First-principles data

Sc2Se3 (Immm); AM05; volume of the unit cell (10 atoms) 323.4 Å³; volume per atom 32.34 Å³
CuTi6N4 (No. 63); r²SCAN; volume of the unit cell 487.1 Å³; number of formula units Z 4
AgInTe2 (No. 4); MACE-MPA-0 (machine-learned potential); volume of the unit cell 562.4 Å³; number of formula units Z 4
Ba3CoO5 (No. 140); r2SCAN+U; volume of the unit cell 618.1 Å³; number of atoms in the cell 36
GeNb2O7 (C2/c); GGA-PBEsol; volume of the unit cell 442.4 Å³; number of formula units Z 4; volume per atom 11.06 Å³
rock-salt NaCl; r²SCAN (remark: doubtful); volume of the unit cell (8 atoms) 174.3 Å³
ordered Sn0.5Ge0.5O2 (No. 65); rigid-ion Morse (force field); volume of the unit cell 127.6 Å³; number of atoms in the cell 12
Cr2B3 (No. 63); GGA-PBEsol; volume of the unit cell 152.9 Å³; number of atoms in the cell 20
Y2Ni4GeSb3 (No. 115); r²SCAN; volume of the unit cell (10 atoms) 182.4 Å³
Nb5Ag (No. 123); GGA-PBEsol; volume of the unit cell (6 atoms) 105.0 Å³; volume per atom 17.50 Å³
LaVGe3 (P63/mmc); r²SCAN; volume of the unit cell 197.3 Å³; number of formula units Z 2
MnNi6Al (No. 123); GGA-PBEsol; volume of the unit cell (Z = 1) 86.40 Å³
HfZr2Co3Zn3In3 (No. 44); PET-MAD-S 1.6 (machine-learned potential); volume of the unit cell (Z = 2) 387.3 Å³
NiSi2 (Fm-3m); GGA-PBEsol; volume of the unit cell 156.5 Å³; number of atoms in the cell 12; volume per atom 13.04 Å³
MnFeCo (Pnma); r²SCAN; volume of the unit cell (Z = 4) 146.5 Å³; volume per atom 12.21 Å³
C8H6Br4 (No. 2); rVV10; volume of the unit cell (Z = 1) 258.2 Å³; volume per atom 14.34 Å³
YIrAl4Si2 (No. 123); r²SCAN; volume of the unit cell 141.4 Å³; number of formula units Z 1
BaO2 (No. 12); r²SCAN (remark: doubtful: two programs disagree under PBEsol); volume of the unit cell 99.52 Å³; number of formula units Z 2
Ba3In2O5F2 (No. 139); HSE; volume of the unit cell (24 atoms) 400.8 Å³; volume per atom 16.70 Å³
AuAlO3 (No. 15); GGA-PBE; volume of the unit cell (Z = 4) 240.0 Å³
ZnGaAl2 (R-3m); r2SCAN+rVV10; volume of the unit cell (hexagonal axes) 382.3 Å³; number of atoms in the cell 24; volume per atom 15.93 Å³
Cd4PbS3Se2 (No. 44); GGA-PBEsol; volume of the unit cell (20 atoms) 557.5 Å³; volume per atom 27.88 Å³
MgZn2O3 (No. 36); CHGNet 0.3.0 (machine-learned potential); volume of the unit cell (24 atoms) 296.5 Å³
CsRbPb2STe2 (No. 8); GGA-PBEsol; volume of the unit cell (14 atoms) 581.5 Å³
MnGaB (Cmmm); MACE-MPA-0 (machine-learned potential); volume of the unit cell (Z = 4) 132.5 Å³; volume per atom 11.04 Å³
SbSF (No. 4); r2SCAN+D4; volume of the unit cell 252.5 Å³; number of formula units Z 4
Pd3Ga (No. 221); LAK; volume of the unit cell (4 atoms) 63.31 Å³
ordered In0.5Ga0.5S (No. 123); GGA-PBEsol; volume of the unit cell (4 atoms) 78.98 Å³
Pd2PtAg (No. 123); HSE; volume of the unit cell (Z = 1) 62.34 Å³
IrSbTe (No. 198); LDA+U; volume of the unit cell (12 atoms) 259.8 Å³
ordered Mg0.5Zn0.5Te (No. 160); CHGNet 0.3.0+D3(BJ) (machine-learned potential); volume of the unit cell (hexagonal axes) 365.7 Å³; number of atoms in the cell 12
AcPtAl (Pnma); r²SCAN; volume of the unit cell 290.6 Å³; number of formula units Z 4